Calculated properties

Ni14ZnSi (111) (I4/mmm, #139) | r2SCAN | S adsorption energy (r2SCAN) -2.101 eV
Ag3Sb (Pmmn), (001) surface, slab: large | r2SCAN | S adsorption energy (r2SCAN) -0.26 eV